tetragonal Sr2AgSc2Ge2VO12 (space group I41/acd) was studied in r²SCAN, where its mean atomic volume equals 13.1 Å³/atom.